DFT results

## monoclinic Fe2Zr2Ta3 (space group C2/m), ε_biax = -2.4% in the (001) plane
PBEsol+DMFT results
electronic heat capacity coefficient γ: 14.490 mJ/(mol K²)